First-principles data

We ran r²SCAN+SOC on MgFe3Al9 (space group C2/m) and found that its magnetic anisotropy constant K is 0.13 MJ/m³, its magnetocrystalline anisotropy (MCA) is 0.051 meV per magnetic atom, its magnetocrystalline anisotropy field μ₀H_A is 1.1 T, its magnetic hardness parameter is 1.35, its theoretical (BH)_max is 18 kJ/m³ and its spin-only magnetisation is 0.30 T.
We ran r²SCAN+U on FeTaO4(001) (space group P2/c, monoclinic) (outermost layer 2 O, subsurface FeTa) and found that its m_loc of the uppermost Fe sites is 3.88 Bohr magnetons.
When HfGeSi2O8 (space group Cmm2, orthorhombic) is calculated with r2SCAN, the formation enthalpy is -2.70 eV atom⁻¹.
When non-crystalline 84.5ZnO–7In2O3–8.6MgO (mol%) is calculated with r²SCAN+rVV10 (remark: a learned potential made the glass), the average BEC of In is 3.11 e, the average BEC of Mg is 2.03 e, the average BEC of O is -2.07 e and the average BEC of Zn is 2.07 e.
We ran r2SCAN on LiRuIn2 (space group Fm-3m, cubic) and found that its formation enthalpy is -0.21 eV atom⁻¹.
We ran HSE06 on O vacancy in amorphous ZnSnO3 (mean over sites) (remark: this method failed its lab check; a learned potential made the glass; only 3 of 6 sites gave a value; often metastable) and found that its charge-state transition level (0/2-) referenced to the VBM is 3.37 eV and its charge-state transition level (0/2-) under the CBM is -0.85 eV.
When non-crystalline Ge37Te30S19Se14 is calculated with r²SCAN+rVV10 (remark: a learned potential made the glass; its conductivities tend to be high), the Cahill minimum lattice thermal conductivity at 300 K is 0.29 W/m·K, the κ_min (Cahill-Pohl, high-T limit) is 0.29 W/m·K, the P-wave velocity VP is 2.42 km s⁻¹ and the transverse sound speed cT is 1.35 km s⁻¹.
When LuTaC2 (space group R-3m, rhombohedral) is calculated with HSE06, the lowest zone-center optical phonon frequency (negative if imaginary) is 113.2 cm-1.